Simulation summary

| Formula | Symmetry | System | Theory | Calculated band-gap energy [eV] | experimental value |
|---|---|---|---|---|---|
| tetragonal HfAu | No. 129 | - | optB86b-vdW | 0.00 | - |
| tetragonal Cs2CuAuCl6 | No. 139 | - | DFT-HSE06 | 0.83 | - |
| tetragonal Ca2AuAl7 | No. 115 | - | OFR2 | 0.00 | - |
| rhombohedral K5AgAs2 | No. 166 | fixed Rb5AgAs2 cell | DFT-r2SCAN | 0.73 | - |
| rhombohedral Li2CaAg2P2 | No. 166 | (10-10) biaxial strain, ε∥ = -2.4%, ε⊥ = 0 | DFT-PBEsol | 0.00 | - |
| β-MoGe2 | I4/mmm | -2.4% uniaxial strain along [100] | DFT-HSE06 | 0.00 | unstrained MoGe2 (phase not stated): band gap 0 eV (metallic, no gap) |
| La5CoRe3O16 | P-1 | - | DFT-HSE06 | 1.44 | - |
| tetragonal RuPt3 | No. 129 | under 10 GPa pressure | DFT-HSE06 | 0.00 | - |